When AuV [P4/mmm] (+1.5% axial strain in the [001] direction) is calculated with r2SCAN, the density is 13.52 g/cm³, the longest distance from Au to its first shell of neighbours is 2.827 Å and the mean transverse strain is -0.689 %.
When N4SiZr2 [Pnma] is calculated with r2SCAN, the density is 5.17 g/cm³ and the cohesive energy is 6.63 eV/atom.
We ran r2SCAN on CMo3Ni3 [Fd-3m] and found that its density is 9.52 g/cm³, its energy above competing phases is 45 meV/atom, its cohesive energy is 5.54 eV/atom and its states at Fermi level is 1.10 per eV per atom.
When AsMnORh [P4/nmm] is calculated with r2SCAN+rVV10, the density is 6.02 g/cm³.
We ran r2SCAN on Cu2HgGeSeS3 [Cm] and found that its density is 5.78 g/cm³, its energy above competing phases is 25 meV/atom and its cohesive energy is 3.29 eV/atom.
We ran a learned potential on a-As–Te (52 at.% As and 48 at.% Te) and found that its density is 5.310 g/cm³, its number density is 31.911 atoms/nm³ and its mean coordination is 2.646.
When AsPbTi2Zr2 [I4mm] is calculated with r2SCAN, the density is 7.901 g/cm³, the mean distance to the nearest neighbour is 2.777 Å, the lattice constant a is 3.899 Å, the lattice constant c is 15.49 Å and the mean distance from the As site to its 9 nearest neighbours is 2.780 Å.
When CeCo15CuS32Zn7 [Cm] (nonmagnetic calculation) is calculated with r2SCAN, the density is 4.75 g/cm³ and the cohesive energy is 3.96 eV/atom.
We ran r2SCAN on RbCu2TaTe4 [Pma2] and found that its density is 5.37 g/cm³, its energy above competing phases is 16 meV/atom and its cohesive energy is 3.74 eV/atom.
When IrMo3 [Pm-3n] is calculated with r2SCAN, the density is 13.00 g/cm³, the energy above competing phases is 72 meV/atom, the cohesive energy is 6.08 eV/atom and the states at Fermi level is 1.09 per eV per atom.
We ran r2SCAN+U on Ba3Cr2O9Pu [P-3m1] and found that its density is 7.41 g/cm³.
When Au2BeO4 [I4_1/amd] is calculated with r2SCAN+rVV10, the density is 9.32 g/cm³, the energy above competing phases is 177 meV/atom and the cohesive energy is 4.09 eV/atom.
When N2TaTi [R-3m] is calculated with r2SCAN, the density is 10.58 g/cm³, the energy above competing phases is 157 meV/atom, the cohesive energy is 7.05 eV/atom and the states at Fermi level is 0.41 per eV per atom.
When AlNi5Te2 [I4/mmm] is calculated with PBEsol, the density is 7.89 g/cm³, the energy above competing phases is 122 meV/atom and the states at Fermi level is 0.72 per eV per atom.
We ran r2SCAN on NiS8Ti4 [F-43m] and found that its density is 3.52 g/cm³, its energy above competing phases is 13 meV/atom, its cohesive energy is 5.02 eV/atom and its states at Fermi level is 0.19 per eV per atom.
When AgGaMg2Se4 [I-42m] is calculated with r2SCAN+rVV10, the density is 4.46 g/cm³, the energy above competing phases is 17 meV/atom and the cohesive energy is 3.56 eV/atom.
When a-Ge–Te–Se (49 at.% Ge, 29 at.% Te and 22 at.% Se) is calculated with r2SCAN+rVV10 (remark: a learned potential made the glass), the density is 5.22 g/cm³.
When Ga10O16Zn [R3m] is calculated with r2SCAN, the density is 6.01 g/cm³, the energy above competing phases is 22 meV/atom and the cohesive energy is 4.79 eV/atom.
We ran r2SCAN+rVV10 on La2CoSi [R3m] (remark: elastically unstable) and found that its density is 5.62 g/cm³.
When Cu2GeSe2Te [Imm2] is calculated with r2SCAN+rVV10, the density is 5.88 g/cm³, the energy above competing phases is 12 meV/atom, the cohesive energy is 3.59 eV/atom and the states at Fermi level is 0.03 per eV per atom.
When V5Mn6Ga [Immm] is calculated with r2SCAN, the density is 6.77 g/cm³.
When AsSe5 [Cm] is calculated with r2SCAN+rVV10, the density is 5.30 g/cm³.
When Hf2NSc [C2/m] is calculated with r2SCAN, the density is 10.17 g/cm³, the energy above competing phases is 16 meV/atom, the cohesive energy is 6.47 eV/atom and the states at Fermi level is 0.41 per eV per atom.
When a-SnWGaOx (Sn:W:Ga = 69:17:14) is calculated with r2SCAN+rVV10 (remark: a learned potential made the glass), the density is 6.468 g/cm³, the Young's modulus is 111.768 GPa, the mean coordination of the cations is 5.613, the mean bond length is 2.012 Å and the formation energy is -1.857 eV/atom.
When La2Sr3Te10 [I4/mmm] is calculated with rev-vdW-DF2, the density is 6.08 g/cm³, the energy above competing phases is 73 meV/atom and the states at Fermi level is 0.34 per eV per atom.
We ran r2SCAN on BMg7 [I4/mmm] and found that its density is 1.80 g/cm³, its energy above competing phases is 238 meV/atom, its cohesive energy is 2.07 eV/atom and its states at Fermi level is 0.39 per eV per atom.
We ran r2SCAN+rVV10 on As4S3Se2 [C2/c] (remark: elastically unstable) and found that its density is 3.99 g/cm³.
We ran r2SCAN on Cs2H6Si [Fm-3m] and found that its density is 3.21 g/cm³, its energy above competing phases is -111 meV/atom and its cohesive energy is 2.51 eV/atom.
We ran r2SCAN on VW8 [I4/mmm] and found that its density is 17.97 g/cm³, its energy above competing phases is 4 meV/atom, its cohesive energy is 7.65 eV/atom and its states at Fermi level is 0.35 per eV per atom.
When BiNbSbSe6 [P2_1/m] is calculated with r2SCAN+rVV10, the density is 5.77 g/cm³, the energy above competing phases is 116 meV/atom and the cohesive energy is 3.59 eV/atom.
We ran r2SCAN on Mg3MnN6Ta2 [C2/m] and found that its density is 7.54 g/cm³.
We ran r2SCAN on Mn2CoSi3 [P3] and found that its density is 6.17 g/cm³, its energy above competing phases is 40 meV/atom and its states at Fermi level is 0.29 per eV per atom.